First-principles data

Q: What does r2SCAN+rVV10 give for Pr<sub>2</sub>BC (C2/m)?
A: The volume of the unit cell (Z = 4) is 358.9 Å³.